Computed values

According to r2SCAN, CdHF3 in P21/c has an electron effective mass at 3° from the normal to the bc plane of 0.43 m0, an effective electron mass in the b direction of 0.47 m0 and an electron effective mass along a direction 3° from [001] of 0.52 m0.
At the r2SCAN level, Li2HgP4O12 in P21/c shows an electron effective mass along a direction 21° from [001] of 0.94 m0, an effective electron mass in the b direction of 1.2 m0 and an electron effective mass at 21° from the normal to the bc plane of 1.2 m0.
At the r²SCAN+rVV10 level, RaCaMgAs2 in Cmc21 shows an effective mass of electrons along the crystallographic a axis of 0.18 m0, an electron effective mass along [001] of 0.65 m0 and an effective electron mass in the b direction of 0.91 m0.
According to r²SCAN+rVV10, SnPTe3 in Pc has an electron effective mass at 19° from the normal to the bc plane of 0.31 m0, an effective electron mass in the b direction of 1.1 m0 and an electron effective mass along a direction 19° from [001] of 1.5 m0.